With r2SCAN, we obtain for norbergite (Mg3SiO4F2) (for T = 300 K) a lattice thermal conductivity κ_L of an individual 100 nm crystallite along the a axis of 5.7 W/(m·K), a κ_L ∥ b (within one 100 nm grain) of 6.3 W/(m·K) and a phonon thermal conductivity in the c direction inside one 100 nm grain of 7.2 W/(m·K).
With r2SCAN+rVV10, we obtain for Bi2Se3 (P21/m) an energy offset between the first and second valence bands of 0.25 eV.
With r2SCAN, we obtain for monoclinic Ca2HfSnN4 (P2/m, monoclinic) an average phonon frequency of the Ca atoms of 243 cm-1, an average phonon frequency of the Hf atoms of 134 cm-1, an average phonon frequency of the Sn atoms of 168 cm-1 and an average phonon frequency of the N atoms of 453 cm-1.
With vdW-DF2, we obtain for a neutral Pt-on-Ga antisite (10-fold site) in BaPt2CuGa4 (R-3m) (32-atom cell, from the pure elements) (remark: doubtful: it includes the strain energy of another functional's geometry) a defect formation energy of -0.27 eV.